## Ca4As2Se in Fd-3m
r²SCAN+rVV10 results
formation energy relative to the convex hull: 128 meV/atom
cohesive energy per atom: 4.05 eV atom⁻¹
crystal density: 2.85 g/cc

## Ba6AsP2S in P21/c
r²SCAN+rVV10 results
formation energy relative to the convex hull: 126 meV/atom
cohesive energy per atom: 4.02 eV atom⁻¹
crystal density: 4.31 g/cc

## Rb3KNa2Bi2 in P3m1
r²SCAN+rVV10 results
formation energy relative to the convex hull: 3 meV/atom
cohesive energy per atom: 1.86 eV atom⁻¹
crystal density: 3.79 g/cc
formation energy per atom including spin-orbit coupling: -0.501 eV atom⁻¹

## PdH2I8 in P-1
r²SCAN+rVV10 results
formation energy relative to the convex hull: 37 meV/atom
cohesive energy per atom: 1.93 eV atom⁻¹
crystal density: 4.91 g/cc
formation energy per atom including spin-orbit coupling: -0.033 eV atom⁻¹

## CaIrF6 in R-3
DFT-r2SCAN results
formation energy relative to the convex hull: 0.0 meV/atom
cohesive energy per atom: 4.45 eV atom⁻¹
crystal density: 4.81 g/cc
formation energy per atom including spin-orbit coupling: -2.675 eV atom⁻¹
SOC-corrected cohesive energy: 4.39 eV atom⁻¹

## TlPdInF6 in C2
DFT-r2SCAN results
formation energy relative to the convex hull: 104 meV/atom
cohesive energy per atom: 3.62 eV atom⁻¹
crystal density: 5.27 g/cc
formation energy per atom including spin-orbit coupling: -2.056 eV atom⁻¹

## KCdZnBr5 in C2/c
r²SCAN+rVV10 results
formation energy relative to the convex hull: 26 meV/atom
cohesive energy per atom: 2.68 eV atom⁻¹
crystal density: 4.15 g/cc

## Rb2VI5 in Cm
r²SCAN+U+rVV10 results
formation energy relative to the convex hull: 65 meV/atom
crystal density: 3.98 g/cc
formation energy per atom including spin-orbit coupling: -1.080 eV atom⁻¹